When β-Al0.75In0.25GaO3/β-AlGaO3 on β-AlGaO3(−201) is calculated with a dielectric-dependent hybrid+SOC (remark: this method failed a lab check: barrier for holes), the hole barrier from the first layer into the second is 0.315 eV.
When Hf2Pd3 [Cmcm, #63] is calculated with r2SCAN meta-GGA, the states at the Fermi level per eV per atom of its element (Hf 5d) is 0.62 and the states at the Fermi level per eV per atom of its element (Pd 4d) is 0.13.
When NaNpO(PO4) [C2/c] is calculated with r²SCAN+U, the sizes of spin moments (with spin-orbit coupling, Np) is 2.40 μB and the net spin moment (with spin-orbit coupling) is 2.88 μB per formula unit.
When Co3Fe2IrTi6 [I4mm, #107] is calculated with PET-OMat-S (machine-learned potential), the shear modulus (Hill average) is 66.72 GPa, the Young's modulus (Hill average) is 176.8 GPa, the highest zone-centre vibration of the computed cell is 295.1 cm⁻¹, the energy of mixing from Ti3FeIr2 and Ti3FeCo2 in the P4/mmm structure is -8.026 meV/atom, the Poisson's ratio (Hill average) is 0.325 and the longitudinal speed of sound in a polycrystal is 5.718 km/s.
When Im-3m Ir3Ge7(110) on Aea2 Si2CN4(100) is calculated with r²SCAN+rVV10, the shortest distance across is 1.93 Å and the interface dipole is -0.35 eV.
We ran r2SCAN meta-GGA on N12Nb2Re5W [Cm, #8] and found that its largest atomic moment is 0.70 μB, its magnetisation is 0.00 T, its size of the spin polarisation at Fermi level is 0.00 % and its lead of parallel spins over the best other order is -55 meV per magnetic atom.
We ran r²SCAN+rVV10 on C4H12N6O3 [P-1, #2] and found that its elastic constant (C44) is 9.8 GPa, its elastic constant (C55) is 8.1 GPa, its elastic constant (C66) is 6.6 GPa, its elastic constant (C14) is 0.6 GPa, its elastic constant (C15) is 2.0 GPa and its elastic constant (C16) is -1.7 GPa.
When Zn5TeSe4 [I-4m2] is calculated with r2SCAN meta-GGA, the lattice thermal conductivity in its best direction at 300 K by the Boltzmann equation in r2SCAN is 12.83 W/(m K).